First-principles data

With r²SCAN, we obtain for Pd8Ge2Sb (space group C2/m) a field gradient Vzz (Ge) of -2.95 ×10²¹ V/m², a field gradient's asymmetry (Ge) of 0.56, a quadrupole coupling size (Ge) of 14.0 MHz, a highest NQR line (Ge) of 2.27 MHz, a field gradient Vzz (Sb) of -10.2 ×10²¹ V/m² and a field gradient's asymmetry (Sb) of 0.75.